Calculated properties

Compound, Symmetry, Method, Remark, Result
Au₂Co₇Sn₃, "P3m1, trigonal", WC, another spin order may be lower, net magnetic moment 8.68 μB per formula unit
Na₂EuScO₄, "Cm, monoclinic", r²SCAN, -, net moment 6.0 μB/formula unit
CsNaFeO₃, "Cmcm, orthorhombic", r²SCAN+U, -, magnetic moment 0.00 μB per formula unit
Ba₂Mg₃O₅, "Cmcm, orthorhombic", r²SCAN, -, total moment μ_tot 0.00 μB per formula unit
GdCoGa₂, "Cmmm, orthorhombic", BEEF-vdW, the magnetic order is undecided, total spin moment 0.00 μB/formula unit
Nb₄Co₅Sb₅, "I-4, tetragonal", r²SCAN+rVV10, -, total magnetic moment per formula unit 0.00 μB
Ir₄Pd₄Ge, "I4/mmm, tetragonal", r²SCAN, -, net moment 0.00 μB/formula unit
Ca35ZrN12Te18, P1, r²SCAN+rVV10, the magnetic order is undecided, magnetic moment per formula unit 0.00 μB
LuYC₂Br₂, "Cm, monoclinic", r²SCAN+rVV10, -, magnetic moment 0.00 μB per formula unit
SrPdFeF₆, "P-31c, trigonal", r²SCAN, another spin order may be lower, total spin moment 3.72 μB/formula unit
Sr₂InTaO₆, "Fm-3m, cubic", PBE, -, magnetic moment 0.00 μB per formula unit
Ba₃AgPdO₆, "R-3c, rhombohedral", r²SCAN, -, magnetic moment per formula unit 1.00 μB
BeCo₂OF₄, "I4₁/amd, tetragonal", r²SCAN+U, -, total spin moment 0.00 μB/formula unit
Cr(OH)3, R-3, r²SCAN+U, -, total spin moment 3.00 μB per formula unit
Ir8Zn4GaSi3, P1, r²SCAN, -, net moment 0.00 μB/formula unit
Mg2Mn3O8, C2/m, r²SCAN, -, total spin moment 0.00 μB/formula unit